First-principles data

BaCaZnP2 [Cmc21], interstitial H, in the growth that favours it most by r²SCAN+rVV10 with HSE06 band edges => defect formation energy at mid-gap 1.05 eV
Nb2NiRuSn2 [I-42d], In on Sn's site, in the growth that favours it most by r²SCAN with HSE06 band edges => defect formation energy at mid-gap 0.77 eV
Cu3TaTe4 [P-43m], Ti on Ta's site, in the growth that favours it most by r²SCAN+rVV10 with HSE06 band edges => defect formation energy at mid-gap -0.29 eV
AgBa2Sb [No. 225], selenium incorporated on the antimony sublattice, in the growth that favours it most by r²SCAN+rVV10 with HSE06 band edges => defect formation energy at mid-gap 0.88 eV